Compound	Symmetry	System	Theory	Pair binding energy for (N$_{\mathrm{C}}$–V$_{\mathrm{C}}$)[+] formed from N$_{\mathrm{C}}$[+] + V$_{\mathrm{C}}$[0] (energy cost of separating the pair) [eV]	Pair binding energy for (N$_{\mathrm{C}}$–V$_{\mathrm{C}}$)[0] formed from N$_{\mathrm{C}}$[+] + V$_{\mathrm{C}}$[-] (energy cost of separating the pair) [eV]	Pair binding energy for (N$_{\mathrm{C}}$–V$_{\mathrm{C}}$)[-] formed from N$_{\mathrm{C}}$[0] + V$_{\mathrm{C}}$[-] (energy cost of separating the pair) [eV]	Pair binding energy for (N$_{\mathrm{C}}$–V$_{\mathrm{C}}$)[2-] formed from N$_{\mathrm{C}}$[-] + V$_{\mathrm{C}}$[-] (energy cost of separating the pair) [eV]
C	Fd-3m	N on C's site next to a vacancy of C	HSE06	2.10	3.47	4.31	4.01